SnPtMg (F-43m); SCAN+rVV10; unit-cell volume (12 atoms) 241.7 Å³; volume per atom 20.14 Å³
boron monoselenide (BSe) (Fm-3m); rev-vdW-DF2; conventional cell volume 104.3 Å³; number of formula units Z 4
U$_2$YRb$_3$Se$_6$ (C2/m); r2SCAN+rVV10; unit cell volume (Z = 2) 757.7 Å³; volume per atom 31.57 Å³
HfSc$_2$BaO$_6$ (P4/mmm); DFT (r2SCAN); unit-cell volume 128.8 Å³; number of formula units Z 1; volume per atom 12.88 Å³
NbHfN (P4/nmm); DFT (PBEsol); unit cell volume (Z = 2) 82.74 Å³; volume per atom 13.79 Å³
Cu3Fe8AlO16 (P-4m2); r2SCAN+U; volume of the conventional unit cell 298.2 Å³; number of atoms in the cell 28
Ni$_2$Ag$_2$CaSrSi$_4$ (C222); mBEEF; cell volume V 351.6 Å³; number of formula units Z 2
NpPdCsTe$_3$ (P2$_1$/m); r2SCAN+rVV10; unit cell volume (Z = 2) 435.7 Å³
YbLaH$_2$O$_4$ (Pm); DFT (r2SCAN); cell volume (Z = 1) 93.82 Å³
Si$_3$As$_4$ (P-43m); WC; unit cell volume 148.5 Å³; number of atoms in the cell 7
PdMn$_3$C (Pm-3m); hybrid DFT (HSE06) (remark: not the ground state); cell volume 69.58 Å³; number of formula units Z 1
Mo$_2$NbO$_8$ (P-3m1); r2SCAN+rVV10; cell volume V (11 atoms) 167.5 Å³; volume per atom 15.23 Å³
Hg$_3$Pb$_3$S$_2$Se$_4$ (P4mm); DFT (r2SCAN); volume of the conventional unit cell 310.6 Å³; number of atoms in the cell 12
Cu2MgSiO4 (C2/m); DFT (r2SCAN); unit cell volume (Z = 2) 161.9 Å³
dicesium trisulfide (Cs$_2$S$_3$) (Cmc2$_1$); r2SCAN+rVV10; conventional cell volume (20 atoms) 667.4 Å³; volume per atom 33.37 Å³
Al$_6$RhSr (P4/mmm); MS-PBEl; cell volume (8 atoms) 159.7 Å³
Fe5Co4Si3 (Imm2); DFT (r2SCAN); volume of the conventional unit cell (24 atoms) 259.4 Å³
bcc niobium; DFT (PBE); unit cell volume (2 atoms) 36.35 Å³
Mg$_2$AsPS$_6$ (R3); rVV10; unit cell volume (hexagonal axes) 648.2 Å³; number of atoms in the cell 30; volume per atom 21.61 Å³
Al$_2$AgTi (I-4m2); EAM (force field) (remark: doubtful: it relaxed to a cell whose proportions differ from the given one's by over 8%); unit-cell volume 138.7 Å³; number of atoms in the cell 8
Ru$_2$TiTa (P4/mmm); PET-OMat-S (machine-learned potential); unit-cell volume 61.06 Å³; number of atoms in the cell 4
Al$_4$P$_3$Sb (Amm2); GFN1-xTB (tight binding); conventional cell volume 353.3 Å³; number of formula units Z 2
α-ZrNCl (Pmmn); r2SCAN+rVV10; cell volume 117.9 Å³; number of formula units Z 2
Y$_3$Si$_2$N$_3$O$_4$ (I-4m2); hybrid DFT (HSE06); unit-cell volume (24 atoms) 249.3 Å³
GaCuMg$_2$S$_4$ (I-42m); BEEF-vdW; unit cell volume (Z = 2) 341.3 Å³; volume per atom 21.33 Å³
W$_2$TiB$_6$ (R-3m); SevenNet-l3i5 (machine-learned potential); volume of the conventional unit cell (hexagonal axes) 238.5 Å³; number of atoms in the cell 27
rock-salt CsF (Fm-3m); revTPSS; volume of the conventional unit cell 224.0 Å³; number of atoms in the cell 8
Au2P2TeSe3 (P1); HSE06+D3(BJ); volume of the unit cell 183.0 Å³; number of formula units Z 1
Sn (P6/mmm); DFT (PBEsol); volume of the conventional unit cell (1 atom) 26.91 Å³
BaPtSn3 (I4mm); MACE-MPA-0 (machine-learned potential); cell volume (10 atoms) 279.6 Å³
CrFeMnLaN$_4$ (Cc); DFT (r2SCAN); volume of the unit cell 415.7 Å³; number of formula units Z 4
Co$_8$LaBr (P-3); DFT (r2SCAN); unit-cell volume (Z = 2) 328.0 Å³